DFT-r2SCAN gives K3VO4 (space group P213) a cell volume (Z = 4) of 564.8 Å³. r²SCAN+rVV10 gives Tl2MnSnTe4 (space group I-42m) a unit cell volume of 513.1 Å³ and a number of formula units Z of 2. PET-MAD-S 1.6 (machine-learned potential) predicts that RbAg3Se2 (space group P-3m1) has a unit cell volume of 185.3 Å³ and a number of formula units Z of 1. MACE-MPA-0 (machine-learned potential) predicts that Sc3InGa2N6 (space group C2/m) has a unit-cell volume (Z = 2) of 270.9 Å³.